{"compound": "tetragonal Ge2SnSSe2", "space_group": "I4mm, no. 107", "method": "rev-vdW-DF2", "volume of the unit cell [Å³]": 285.7, "number of atoms in the cell": 12}
{"compound": "monoclinic CSi2O6", "space_group": "C2, no. 5", "method": "GGA-PBEsol", "volume of the unit cell [Å³]": 186.6, "number of atoms in the cell": 18}
{"compound": "monoclinic Hg2Cd2S3Se", "space_group": "Pm, no. 6", "method": "Stillinger-Weber (force field)", "volume of the unit cell [Å³]": 205.5, "number of formula units Z": 1, "volume per atom [Å³]": 25.69}
{"compound": "trigonal AlGa2As3", "space_group": "P3m1, no. 156", "method": "SevenNet-l3i5 (machine-learned potential)", "volume of the unit cell (6 atoms) [Å³]": 142.7}
{"compound": "LiV2SbOF14", "space_group": "Cc", "method": "r2SCAN+U+rVV10", "volume of the unit cell (Z = 4) [Å³]": 940.1}
{"compound": "hexagonal Mo2BP", "space_group": "P6_3/mmc, no. 194", "method": "HSE", "volume of the unit cell [Å³]": 100.6, "number of atoms in the cell": 8}
{"compound": "tetragonal SnIn4Te3", "space_group": "I4/mcm, no. 140", "method": "r2SCAN+rVV10", "volume of the unit cell [Å³]": 954.9, "number of atoms in the cell": 32, "volume per atom [Å³]": 29.84}
{"compound": "triclinic AlFe3Ca3NaSi8O24", "space_group": "P1, no. 1", "method": "r2SCAN+U", "volume of the unit cell (40 atoms) [Å³]": 439.2}